DFT results

holmium oxytelluride (Ho2O2Te) (#139) / DFT (r2SCAN) (remark: 4f moments left out) / net moment 0.00 μB/atom
Cu2Ga3 (P-3m1), +1.5% uniaxial strain along [0001] / PET-OMAD-S (machine-learned potential) / volume 15.0 Å³/atom
CsAg3Se2 (P-3m1) / DFT (PBEsol) / mean electron mass 0.41 m_e
C7H12Cl3NO4S (#2) / r2SCAN+rVV10 / quadrupole coupling size (S) 44.8 MHz / highest NQR line (S) 23.8 MHz
scheelite-type KTcO4 (I41/a), Mo on Tc's site, in the growth that favours it most / r2SCAN with HSE06 band edges (remark: further charges may be stable) / formation energy with Fermi level at valence band top (charge 0) 1.54 eV / formation energy with Fermi level at valence band top (charge -1) 4.30 eV
B-type yttrium oxide, zirconium at the yttrium position, 4i site, fractional coordinates 0.47, 0, 0.19, growth regime where this defect forms most readily / r2SCAN with HSE06 band edges (remark: further charges may be stable) / formation energy with Fermi level at valence band top (charge +1) -4.10 eV / formation energy with Fermi level at valence band top (charge 0) 0.52 eV / formation energy with Fermi level at valence band top (charge -1) 6.28 eV
InMo3Te3 (P63/m), electrons / r2SCAN + SOC (remark: The undoped crystal's own electrons and holes change the coefficient by 10 μV/K or more up to 10²⁰ per cm³ at 300 K, up to 10²¹ at 600 K and up to 10²¹ at 900 K, and the second set's often at heavier doping and lower temperature too. Those values, of which some even have their sign reversed, hang on the overlap, and on giving electrons and holes the same relaxation time. r2SCAN can close a real gap) / Seebeck coefficient at 600 K (doping 1e+18 per cm³) 2 μV/K / Seebeck coefficient at 600 K (doping 1e+19 per cm³) 2 μV/K / Seebeck coefficient at 600 K (doping 1e+20 per cm³) -2 μV/K / Seebeck coefficient at 600 K (doping 1e+21 per cm³) -15 μV/K
Nb3Tl/a-SiO2 interface / r2SCAN with HSE06 band edges (remark: a learned potential made the glass; doubtful) / hole barrier 5.195 eV
Sc11Al2Ge8 (#139) / DFT (r2SCAN) / nearest neighbours (Sc–Ge) 2.59 Å / nearest neighbours (Al–Al) 2.64 Å
tetragonal silver cadmium iodide (#121), -2.4% (100) biaxial strain / hybrid DFT (HSE06) / computed band gap 2.93 eV
AuInGa4 (#12) / DFT (r2SCAN) / energy of formation -0.02 eV/atom
BaSc4Si5O17 (#11) / r2SCAN shifted to the HSE06 gap / onset of direct absorption at 1 per μm 6.64 eV / computed onset above band gap 0.19 eV / onset of direct absorption at 10 per μm 7.06 eV / direct absorption at 589 nm 0.00 per μm / efficiency of an ideal solar cell 0.5 μm thick by direct absorption 0.0 %